BaCaS2 (R-3m) by DFT-PBEsol => lowest ω_opt(Γ) (< 0 if imaginary) 107.6 cm-1, αV/3 (300 K) 13.52 ppm/K, linear thermal expansion coefficient perpendicular to the c axis at 300 K 13.94 ppm/K, c-axis coefficient of thermal expansion (CTE) at 300 K 12.69 ppm/K, thermodynamic Grüneisen parameter γth at 300 K 1.460, Cp(300 K) 96.08 J/(mol K)
ZrNiSi2 (P4/nmm) by DFT-r2SCAN => lowest ω_opt(Γ) (< 0 if imaginary) 147.8 cm-1, αV/3 (300 K) 8.983 ppm/K, thermodynamic Grüneisen parameter γth at 300 K 1.538, Cp(300 K) 91.24 J/(mol K), standard entropy at 298.15 K 100.40 J/(mol K)